Computed values

1. Cl2 F5 Mn2 Tl3 (I4/mmm, no. 139): r2SCAN+U+rVV10 shifted to the HSE06 gap threshold energy for direct absorption of 1 per micrometer 4.09 eV, calculated excess of the optical onset over the energy gap 0.10 eV, threshold energy for direct absorption of 10 per micrometer 4.86 eV, optical absorption coefficient for vertical transitions at a wavelength of 589 nm 0.00 per μm, limiting efficiency of a 0.5-micrometre-thick solar cell based on the direct absorption spectrum 0.0 %
2. MnCr3(PO4)4 (Pm): r2SCAN+U shifted to the HSE06 gap threshold energy for direct absorption of 1 per micrometer 2.93 eV, calculated excess of the optical onset over the energy gap 0.04 eV, threshold energy for direct absorption of 10 per micrometer 5.22 eV, optical absorption coefficient for vertical transitions at a wavelength of 589 nm 0.00 per μm, limiting efficiency of a 0.5-micrometre-thick solar cell based on the direct absorption spectrum 4.8 %
3. Cd1 Cl8 Mg2 Sn1 (P2/m, no. 10): r2SCAN+rVV10 shifted to the HSE06 gap threshold energy for direct absorption of 1 per micrometer 4.28 eV, calculated excess of the optical onset over the energy gap 0.54 eV, threshold energy for direct absorption of 10 per micrometer 4.29 eV, optical absorption coefficient for vertical transitions at a wavelength of 589 nm 0.00 per μm, limiting efficiency of a 0.5-micrometre-thick solar cell based on the direct absorption spectrum 0.0 %
4. C14H18F2N6O6 (P-1, no. 2): r2SCAN+rVV10 shifted to the HSE06 gap threshold energy for direct absorption of 1 per micrometer 4.61 eV, calculated excess of the optical onset over the energy gap 0.03 eV, threshold energy for direct absorption of 10 per micrometer 4.62 eV, optical absorption coefficient for vertical transitions at a wavelength of 589 nm 0.00 per μm, limiting efficiency of a 0.5-micrometre-thick solar cell based on the direct absorption spectrum 0.0 %